Calculated properties

1. ZnAl2TeSe3 (P1), holes: HSE06+SOC highest power factor over relaxation time (300 K) 16 ×10¹⁰ W/(m K² s), highest power factor over relaxation time (600 K) 35 ×10¹⁰ W/(m K² s), highest power factor over relaxation time (900 K) 47 ×10¹⁰ W/(m K² s)
2. La-Ru-Au-Al compound La2RuAu3Al4 (P-4m2): r2SCAN mean Bader basin volume (La) 21.8 Å³, mean Bader basin volume (Ru) 26.1 Å³, mean Bader basin volume (Au) 32.3 Å³, mean Bader basin volume (Al) 8.8 Å³
3. Pb4SbBiO (I4mm): HSE06 (remark: without LO-TO splitting) highest zone-center phonon 303 cm-1
4. C14H20ClIrN2S (P-1): r²SCAN+rVV10 shifted to the HSE06 gap refractive index at long wavelengths 1.89, electronic permittivity 3.56, refractive index at 589 nm 1.96, birefringence at long wavelengths 0.314, birefringence at 589 nm 0.371, Abbe number 15
5. copper zinc oxide (Cu2ZnO3) (Pmmn): HSE06 theoretical band gap 3.33 eV
6. CsAuHgSe2 (Cmme): r2SCAN elastic Debye temperature 100.9 K
7. Na2MgRhO4 (P2/m): r2SCAN states at the Fermi level per eV per atom of its element (Rh 4d) 1.74, states at the Fermi level per eV per atom of its element (O 2p) 0.37
8. PbHfF6 (Cmme): r²SCAN shifted to the HSE06 gap onset of direct absorption at 1 per μm 6.92 eV, theoretical onset above band gap 0.28 eV, onset of direct absorption at 10 per μm 7.08 eV, direct absorption at 589 nm 0.00 per μm, efficiency of an ideal solar cell 0.5 μm thick by direct absorption 0.0 %
9. Ru(0001) on ZrO2(−111) (baddeleyite structure): r²SCAN+rVV10 (remark: this method failed a lab check: a work of adhesion's change between two substrates) work of separation 1.57 J/m², work of adhesion (at most twice the metal's surface energy) 1.57 J/m², contact angle 121 degrees
10. MgZnSeS (R3m): r2SCAN (remark: signs depend on the cell's orientation) Pockels coefficient (r22) -1.34 pm/V, Pockels coefficient (r33) 1.06 pm/V, Pockels coefficient (r13) -0.72 pm/V, Pockels coefficient (r51) -0.44 pm/V
11. potassium niobium bromide (KNbBr6) (C2/c): r²SCAN+rVV10 hole mass (at 10° from a) 2.3 m_e, hole mass (at 10° from the normal to the ab plane) 8.2 m_e, hole mass (along b) 11 m_e
12. BAl4Sb5 (Cm): r2SCAN (remark: without LO-TO splitting) highest zone-center phonon 522 cm-1
13. copper aluminum vanadium nitride (CuAl2VN4) (I-4): r2SCAN volume 10.6 Å³/atom
14. lithium cadmium indium oxide (LiCdInO3) (P21/m): r2SCAN electrons per atom (filled shells, Cd 4d) 9.9, band centre from the valence band top (filled shells, Cd 4d) -6.59 eV, electrons per atom (filled shells, In 5s) 0.6, band centre from the valence band top (filled shells, In 5s) -4.57 eV, electrons per atom (filled shells, In 5p) 0.8, band centre from the valence band top (filled shells, In 5p) -3.06 eV
15. zirconium cobalt arsenide (ZrCoAs) (F-43m), biaxially strained by -1.2% in the (001) plane: HSE06 volume 15.7 Å³/atom
16. RbKPdBrCl3 (Pm): vdW-DF2 highest zone-centre vibration of the computed cell 281.6 cm⁻¹, energy of mixing from RbKPdBr4 and RbKPdCl4 in the Pmmm structure -0.609 meV/atom
17. ordered HgSe0.8S0.2 (R3m): r²SCAN+rVV10 magnetic moment 0.00 μB/atom
18. zinc-blende AlAs (F-43m), C on As's site next to Te on As's site: HSE06 binding energy (positive if they attract) (Fermi level at the valence band's top) 0.42 eV, binding energy (positive if they attract) (Fermi level at mid-gap) 0.42 eV, binding energy (positive if they attract) (Fermi level at the conduction band's bottom) 0.42 eV, binding energy (positive if they attract) (between neutral defects) 2.52 eV
19. barium bismuth telluride (Ba4BiTe2) (I41/amd): HSE06 theoretical band gap 0.00 eV
20. cesium vanadium fluoride (Cs3VF6) (P21/c): r²SCAN+U nearest neighbours (V–F) 1.95 Å, nearest neighbours (Cs–F) 2.85 Å
21. titanium indium nitride (Ti4InN3) (P63/mmc): MACE-MPA-0 (machine-learned potential) elastic constant C44 106.9 GPa, Poisson's ratio (Hill average) 0.257, longitudinal speed of sound in a polycrystal 7.586 km/s, transverse speed of sound in a polycrystal 4.337 km/s, elastic Debye temperature 626.5 K
22. CaRu2GeP (I4mm): r2SCAN resistivity times mean free path along worst axis 17.1 ×10⁻¹⁶ Ω m²
23. Ge2SbSe3 (P21/m): r²SCAN+rVV10 (remark: metallic, and in good metals electrons carry most of the heat) bulk over shear modulus 1.79, longitudinal sound speed 2.87 km/s, transverse sound speed 1.62 km/s, mean sound speed 1.81 km/s, Debye temperature 182 K, minimum lattice thermal conductivity 0.39 W/(m K)
24. Fe5Ir3 (Cmmm): r2SCAN interband ε2 (0.5 eV) 82, interband ε2 (0.75 eV) 57, interband ε2 (1 eV) 38, interband ε2 (1.25 eV) 30, interband ε2 (1.5 eV) 23, interband ε2 (2 eV) 21